Simulation summary

Formula & Space group & expt. & Functional & Formation energy [eV per atom] \\
\hline
orthorhombic In$_2$P$_3$N$_7$ & Cmc2$_1$ & - & r2SCAN & -0.2 \\
orthorhombic Zn$_3$BeS$_2$Se$_2$ & Cmm2 & - & PBEsol & -0.8 \\
rhombohedral In$_2$NaSbO$_6$ & R3 & - & r2SCAN & -1.8 \\
cubic ordered Mg$_{0.5}$Cd$_{0.5}$ & Pm$\bar{3}$m & CdMg (Pmma): formation enthalpy = -16.7 kJ/mol (298 K) & r2SCAN+rVV10 & -0.1 \\